r²SCAN gives LiNpHfS4 (Imma) a Np local moment of 3.57 μ_B and a Hf local moment of 0.05 μ_B. B3PW91 gives Ba substituting for K (12-fold site) in K3CrO8 (I-42m) (on 1 of 6 sublattice sites) a calculated max. energy gap near EF of 2.024 eV, a calculated energy gap between occupied and unoccupied states of 0.000 eV, a total spin magnetic moment of the cell of 3 μ_B and a highest spin moment of any atom of 1.790 μ_B.